compound & symmetry & functional & result \\
\hline
α-PtO$_2$ & P$\bar{3}$m1, trigonal & optB86b-vdW & unit cell volume (Z = 1) 35.22 Å³; volume per atom 11.74 Å³ \\
CaMgO2 & Pmmn & HSE06 hybrid DFT & unit cell volume (Z = 2) 92.82 Å³ \\
PrPdIn & P$\bar{6}$2m, hexagonal & r2SCAN meta-GGA & unit cell volume (Z = 3) 212.3 Å³; volume per atom 23.59 Å³ \\
V$_2$C$_{18}$SbTe$_3$ & P$\bar{3}$m1, trigonal & r2SCAN meta-GGA & unit cell volume 696.5 Å³; number of atoms in the cell 48 \\